- InAl2N3 (Cmc21): r2SCAN lattice thermal conductivity along the a axis at 300 K from the Boltzmann transport equation with r2SCAN 61.09 W/(m·K), b-axis κl at T = 300 K obtained by solving the BTE with the r²SCAN functional 65.11 W/(m·K), phonon thermal conductivity along the c axis at 300 K from r2SCAN Boltzmann transport calculations 64.85 W/(m·K), phonon mean-free-path at a normalised accumulated thermal conductivity of 0.5 at 300 K (Peierls–Boltzmann equation, r²SCAN) 784.2 nm, Tr(κL)/3 of the isotopically pure material at 300 K (BTE, r2SCAN functional) 63.88 W/(m·K), four-phonon scattering rate of heat-carrying phonons normalized to their total rate at 300 K (Boltzmann equation, r2SCAN functional) 3.0 %
- SrEr2O4 (Pnma): r2SCAN lattice thermal conductivity along the a axis at 300 K from the Boltzmann transport equation with r2SCAN 3.62 W/(m·K), b-axis κl at T = 300 K obtained by solving the BTE with the r²SCAN functional 9.27 W/(m·K), phonon thermal conductivity along the c axis at 300 K from r2SCAN Boltzmann transport calculations 3.50 W/(m·K), phonon mean-free-path at a normalised accumulated thermal conductivity of 0.5 at 300 K (Peierls–Boltzmann equation, r²SCAN) 29.5 nm, Tr(κL)/3 of the isotopically pure material at 300 K (BTE, r2SCAN functional) 5.50 W/(m·K), four-phonon scattering rate of heat-carrying phonons normalized to their total rate at 300 K (Boltzmann equation, r2SCAN functional) 6.9 %